First-principles data

NaMg3CdP3 (No. 25) was studied in PET-OMat-S (machine-learned potential), where its cell volume V (Z = 1) equals 184.3 Å³.
Within MACE-MPA-0 (machine-learned potential), CoNiSi2 (No. 31) is found to have a unit cell volume of 94.49 Å³ and a number of atoms in the cell of 8.
tin monophosphide (No. 166) was studied in r²SCAN+D3(BJ), where its unit cell volume (hexagonal axes) equals 321.0 Å³ and its number of formula units Z equals 6.
Within HSE06+D3(BJ), Ga2SeS (No. 8) is found to have a cell volume (16 atoms) of 355.2 Å³.